DFT results

- Ba3Cu2Zn2As4 in P-3m1, at 300 K: r²SCAN+rVV10 lattice thermal conductivity κ_L in the a direction 3.9 W/m-K, κ_lat (b axis) 3.9 W/m-K, lattice part of the thermal conductivity along c 2.5 W/m-K
- monoclinic Gd₂Mo₂C₃ (gadolinium molybdenum carbide) in C2/m, monoclinic, (100) surface, half a plane of C termination above Gd: r²SCAN workfunction 4.03 eV